formula & space group & case & theory & result \\
\hline
RuSeS & P213 & at 600 K & DFT (r2SCAN) & lattice thermal conductivity 10 W/mK; κ_lat without phonon-isotope scattering 10 W/mK; phonon thermal conductivity for a grain size of 100 nm 6.8 W/mK; lattice thermal diffusivity α_L 4.1 mm²/s; isochoric heat capacity per unit volume 2.46 MJ/(m³ K); heat-capacity-weighted anharmonic phonon linewidth as a percentage of frequency 0.74 \\
IrLiK₃O₄ & C2/c & at 300 K & DFT (r2SCAN) & third-order anharmonic force in classically sampled thermal configurations as a percent of the harmonic force 23; percent of heat-carrying phonon scattering due to four-phonon processes 21; wave-like tunneling share of κ_L in percent 20 \\
InGeSe & R3̄m & F_Se defect, in the growth that favours it most & r2SCAN+rVV10 with HSE06 band edges & E_form (E_F at midgap) 1.02 eV \\
MnLaSbO₆ & P312 & -3% biaxial strain in the (10-10) plane & DFT (r2SCAN) & lowest zone-centre optic mode frequency (negative when imaginary) 111.1 1/cm \\